Simulation summary

Q: What does DFT (r2SCAN) give for trigonal CsRbSeO$_{3}$ in #164?
A: The conduction-band effective mass is 2.00 m₀.

Q: What does r²SCAN+rVV10 give for orthorhombic CsTlPdBr$_{4}$ in #47?
A: The conduction-band effective mass is 0.95 m₀.

Task: estimate the r²SCAN+rVV10 result for triclinic C$_{12}$H$_{14}$N$_{10}$O in #2.
Answer: conduction-band effective mass 3.90 m₀

Q: What does DFT (r2SCAN) give for trigonal RbNa$_{2}$RhH$_{6}$ in #164?
A: The conduction-band effective mass is 0.65 m₀.